DFT results

Compound	Symmetry	Theory	Result
BeS	R3m	r2SCAN	largest shear thickness coupling k2 0.9 %; largest clamped film e31f 0.23 C/m²; largest harvesting figure 0.85 GPa
Tl₂MoO₄	C2	r2SCAN	largest shear thickness coupling k2 2.7 %
AgGaGeS₄	I4̄	r2SCAN	largest shear thickness coupling k2 1.9 %; largest clamped film e31f 0.24 C/m²; largest harvesting figure 0.77 GPa
Ba₃Sn₂	P4₃2₁2	r2SCAN	largest shear thickness coupling k2 0.2 %; largest clamped film e31f 0.17 C/m²; largest harvesting figure 0.12 GPa
AgSiP	R3m	r2SCAN	largest shear thickness coupling k2 0.5 %; largest clamped film e31f 0.24 C/m²; largest harvesting figure 0.49 GPa
V₂WO₈	Cm	r2SCAN	largest shear thickness coupling k2 12.4 %; largest clamped film e31f 1.75 C/m²; largest harvesting figure 21.5 GPa
CaGaO(BO3)	Ccc2	r2SCAN	largest shear thickness coupling k2 2.4 %; largest clamped film e31f 0.47 C/m²; largest harvesting figure 3.1 GPa
Y₃Cu₃Sb₄	I4̄3d	r2SCAN	largest shear thickness coupling k2 3.7 %; largest clamped film e31f 0.80 C/m²; largest harvesting figure 2.3 GPa